Computed values

Within r²SCAN shifted to the HSE06 gap, Pu₃Na₄SbS₈ in R3̄m, no. 166 is found to have a theoretical absorption onset relative to the band gap of 0.33 eV, a photon energy hν at the 10 per micron onset of direct absorption of 3.01 eV, a coefficient of direct absorption for 589 nm light of 0.00 per μm and an ideal PCE at 0.5 μm absorber thickness (direct transitions only) of 8.8 %. ULa₂Rb₃Te₆ in C2/m, no. 12 was studied in r²SCAN+rVV10 shifted to the HSE06 gap, where its theoretical absorption onset relative to the band gap equals 0.04 eV, its photon energy hν at the 10 per micron onset of direct absorption equals 3.45 eV, its coefficient of direct absorption for 589 nm light equals 2.8 per μm and its ideal PCE at 0.5 μm absorber thickness (direct transitions only) equals 27.7 %. BiGeTe₃ in P3̄1m, no. 162 was studied in r²SCAN+rVV10 shifted to the HSE06 gap, where its theoretical absorption onset relative to the band gap equals 0.37 eV, its photon energy hν at the 10 per micron onset of direct absorption equals 1.63 eV, its coefficient of direct absorption for 589 nm light equals 25 per μm and its ideal PCE at 0.5 μm absorber thickness (direct transitions only) equals 19.8 %. Nb₃PuK₂O₁₂ in R3̄m, no. 166 was studied in r²SCAN shifted to the HSE06 gap, where its theoretical absorption onset relative to the band gap equals 0.35 eV, its photon energy hν at the 10 per micron onset of direct absorption equals 3.16 eV, its coefficient of direct absorption for 589 nm light equals 0.00 per μm and its ideal PCE at 0.5 μm absorber thickness (direct transitions only) equals 5.9 %. Within r²SCAN+rVV10 shifted to the HSE06 gap, Cs2SnI4Br2 in C2/m is found to have a theoretical absorption onset relative to the band gap of 0.58 eV, a photon energy hν at the 10 per micron onset of direct absorption of 4.84 eV, a coefficient of direct absorption for 589 nm light of 5.1 per μm and an ideal PCE at 0.5 μm absorber thickness (direct transitions only) of 16.7 %. Within r²SCAN+rVV10 shifted to the HSE06 gap, NOBr in P2₁/c, no. 14 is found to have a theoretical absorption onset relative to the band gap of 0.08 eV, a photon energy hν at the 10 per micron onset of direct absorption of 2.47 eV, a coefficient of direct absorption for 589 nm light of 0.00 per μm and an ideal PCE at 0.5 μm absorber thickness (direct transitions only) of 13.5 %. Within r²SCAN+rVV10 shifted to the HSE06 gap, LiRaAs in P63/mmc is found to have a theoretical absorption onset relative to the band gap of 0.03 eV, a photon energy hν at the 10 per micron onset of direct absorption of 2.10 eV, a coefficient of direct absorption for 589 nm light of 10 per μm and an ideal PCE at 0.5 μm absorber thickness (direct transitions only) of 31.3 %. Within r²SCAN+U+rVV10 shifted to the HSE06 gap, C₇H₁₀CoN₂O₁₁ in P1̄, no. 2 is found to have a theoretical absorption onset relative to the band gap of 0.01 eV, a photon energy hν at the 10 per micron onset of direct absorption of 2.54 eV, a coefficient of direct absorption for 589 nm light of 0.00 per μm and an ideal PCE at 0.5 μm absorber thickness (direct transitions only) of 12.8 %. Ag₂ClF in Cmce, no. 64 was studied in r²SCAN shifted to the HSE06 gap, where its theoretical absorption onset relative to the band gap equals 0.66 eV, its photon energy hν at the 10 per micron onset of direct absorption equals 4.27 eV, its coefficient of direct absorption for 589 nm light equals 0.00 per μm and its ideal PCE at 0.5 μm absorber thickness (direct transitions only) equals 7.8 %. Within r²SCAN shifted to the HSE06 gap, Rh3TlSnS2 in R-3m is found to have a theoretical absorption onset relative to the band gap of 0.09 eV, a photon energy hν at the 10 per micron onset of direct absorption of 0.75 eV, a coefficient of direct absorption for 589 nm light of 64 per μm and an ideal PCE at 0.5 μm absorber thickness (direct transitions only) of 8.3 %. Within r²SCAN+U+rVV10 shifted to the HSE06 gap, MoAg₂TlCl₈ in P1̄, no. 2 is found to have a theoretical absorption onset relative to the band gap of 0.14 eV, a photon energy hν at the 10 per micron onset of direct absorption of 3.14 eV, a coefficient of direct absorption for 589 nm light of 1.0 per μm and an ideal PCE at 0.5 μm absorber thickness (direct transitions only) of 16.4 %. Within r²SCAN+U shifted to the HSE06 gap, V₂Sr₃O₆ in P1̄, no. 2 is found to have a theoretical absorption onset relative to the band gap of 0.14 eV, a photon energy hν at the 10 per micron onset of direct absorption of 2.74 eV, a coefficient of direct absorption for 589 nm light of 0.00 per μm and an ideal PCE at 0.5 μm absorber thickness (direct transitions only) of 9.0 %.